[DFT (r2SCAN)] Ag1 Al4 Ba4 O15 Y3 (Cmc2₁): net magnetisation per formula unit = 0.00 Bohr magnetons
[r²SCAN+rVV10] Co2 Se3 Ta1 (P2₁/m): net moment = 0.00 μB/formula unit